Simulation summary

Task: estimate the r2SCAN result for CuRh$_{4}$Ti$_{5}$ (P4/mmm, tetragonal).
Answer: abs. cross section per particle volume (small sphere in water, 400–700 nm) 12 μm²/μm³ and abs. cross section per particle volume (small sphere in water, 700–1350 nm) 7.0 μm²/μm³

Task: estimate the r2SCAN result for Cu$_{3}$PdLa$_{2}$Sb$_{4}$ (P-4m2, tetragonal).
Answer: abs. cross section per particle volume (small sphere in water, 400–700 nm) 15 μm²/μm³ and abs. cross section per particle volume (small sphere in water, 700–1350 nm) 4.9 μm²/μm³

Task: estimate the r2SCAN result for Ni$_{4}$YAs$_{2}$ (P4$_{2}$/mnm, tetragonal).
Answer: abs. cross section per particle volume (small sphere in water, 400–700 nm) 21 μm²/μm³ and abs. cross section per particle volume (small sphere in water, 700–1350 nm) 6.7 μm²/μm³

Task: estimate the r2SCAN result for BaRuAgP (P4/nmm).
Answer: abs. cross section per particle volume (small sphere in water, 400–700 nm) 21 μm²/μm³ and abs. cross section per particle volume (small sphere in water, 700–1350 nm) 7.6 μm²/μm³

Task: estimate the r2SCAN result for RhMnGe (P-62m, hexagonal).
Answer: abs. cross section per particle volume (small sphere in water, 400–700 nm) 13 μm²/μm³ and abs. cross section per particle volume (small sphere in water, 700–1350 nm) 5.0 μm²/μm³

Task: estimate the r2SCAN result for Mo$_{3}$B$_{2}$ (P4/mbm, tetragonal).
Answer: abs. cross section per particle volume (small sphere in water, 400–700 nm) 13 μm²/μm³ and abs. cross section per particle volume (small sphere in water, 700–1350 nm) 3.3 μm²/μm³

Task: estimate the r²SCAN+rVV10 result for BaScAs (P4/nmm).
Answer: abs. cross section per particle volume (small sphere in water, 400–700 nm) 14 μm²/μm³ and abs. cross section per particle volume (small sphere in water, 700–1350 nm) 11 μm²/μm³

Task: estimate the r2SCAN result for YPt2GaGe (P4/nmm).
Answer: abs. cross section per particle volume (small sphere in water, 400–700 nm) 23 μm²/μm³ and abs. cross section per particle volume (small sphere in water, 700–1350 nm) 6.8 μm²/μm³

Task: estimate the r2SCAN result for BaPtGe2 (Cmcm).
Answer: abs. cross section per particle volume (small sphere in water, 400–700 nm) 17 μm²/μm³ and abs. cross section per particle volume (small sphere in water, 700–1350 nm) 8.5 μm²/μm³

Q: What does r2SCAN give for Sr2PtZn4Ge3 (P-4m2)?
A: The abs. cross section per particle volume (small sphere in water, 400–700 nm) is 13 μm²/μm³ and the abs. cross section per particle volume (small sphere in water, 700–1350 nm) is 7.4 μm²/μm³.

Task: estimate the r2SCAN result for SnAlZnSc (Pmmm, orthorhombic).
Answer: abs. cross section per particle volume (small sphere in water, 400–700 nm) 11 μm²/μm³ and abs. cross section per particle volume (small sphere in water, 700–1350 nm) 4.9 μm²/μm³

Q: What does r2SCAN give for NbV5Mo2 (I4/mmm)?
A: The abs. cross section per particle volume (small sphere in water, 400–700 nm) is 11 μm²/μm³ and the abs. cross section per particle volume (small sphere in water, 700–1350 nm) is 4.4 μm²/μm³.